We ran DFT (r2SCAN) on CeIr3B [Pm-3m, No. 221] and found that its volume of the conventional unit cell is 76.50 Å³ and its number of formula units Z is 1.

We ran DFT-PBEsol on ScTi5 [P-62m, No. 189] and found that its volume of the conventional unit cell is 105.8 Å³ and its number of formula units Z is 1.

We ran DFT-PBEsol on Zn4S3Te [P3m1, No. 156] and found that its volume of the conventional unit cell is 170.3 Å³ and its number of formula units Z is 1.

When VNi3P3 [C2/m] is calculated with r²SCAN+rVV10, the volume of the conventional unit cell (Z = 4) is 344.4 Å³.